DFT results

Crystal, Symmetry, Functional, Reflectance (450 nm) [%], Reflectance (550 nm) [%], Reflectance (633 nm) [%], Reflectance (650 nm) [%]
SrCa2LaAu4, R-3m, r2SCAN meta-GGA, 16, 66, 68, 68
CuNb2Se4 (copper niobium selenide), P3m1, r²SCAN+rVV10, 43, 39, 36, 37
Cu-Ag-Au compound CuAg2Au, P4mm, r2SCAN meta-GGA, 54, 73, 90, 92
Sr2Ni4GeSi, P-3m1, r2SCAN meta-GGA, 47, 45, 48, 50
AgNbSe2 (silver niobium selenide), P63/mmc, r2SCAN meta-GGA, 36, 30, 32, 34
Sr-In-Al compound SrIn2Al2, I4/mmm, r2SCAN meta-GGA, 63, 60, 60, 61
NiRh4In5, P4/mmm, r2SCAN meta-GGA, 42, 47, 50, 50
TaVGeC, P63mc, r2SCAN meta-GGA, 52, 49, 46, 47
W2Rh, I4/mmm, r2SCAN meta-GGA, 64, 60, 62, 62
K-In-Bi compound K3In2Bi2, Immm, r²SCAN+rVV10, 37, 31, 32, 33
Ca2Pt3Sb (calcium platinum antimonide), R-3m, r2SCAN meta-GGA, 58, 61, 65, 65
Sc-Ti-Pd-Pt compound ScTiPdPt, F-43m, r2SCAN meta-GGA, 24, 44, 61, 63
Pd-Zn compound Pd5Zn, C2/m, r2SCAN meta-GGA, 60, 66, 69, 70
Sc3AgC (scandium silver carbide), Imma, r2SCAN meta-GGA, 45, 48, 44, 42
NaPt3O4 (sodium platinum oxide), Pm-3n, r2SCAN meta-GGA, 25, 39, 28, 27
AuCd-type MoPt, -, r2SCAN meta-GGA, 61, 57, 57, 58
La6Ru2Zn, C2/m, r2SCAN meta-GGA, 58, 59, 58, 57
LaSn2Sb (lanthanum tin antimonide), P4/mmm, r²SCAN+rVV10, 63, 67, 69, 70
Ca-Y-In compound CaYIn6, P4/mmm, r2SCAN meta-GGA, 75, 78, 78, 78
Ce2NiB10, Pbam, r2SCAN meta-GGA, 41, 42, 45, 46
Ta-Ru compound Ta5Ru3, Cmmm, r2SCAN meta-GGA, 60, 62, 63, 63
La2YO3, P-3m1, r2SCAN meta-GGA, 44, 74, 75, 75
CaSnSe2, P4/mmm, r²SCAN+rVV10, 47, 49, 47, 47
La6AgSn, I4/mmm, r2SCAN meta-GGA, 61, 66, 66, 66